Simulation summary

* 3C-silicon carbide (#216): full matrix elements in PBEsol, on HSE06's bands full-matrix-element electron mobility 2400 cm²/(V s)
* chalcopyrite zinc germanium nitride, carriers: electrons: full matrix elements in PBEsol, on HSE06's bands full-matrix-element electron mobility 1300 cm²/(V s)